DFT results

r²SCAN run on bcc Co finished: cell volume = 21.91 Å³, number of atoms in the cell = 2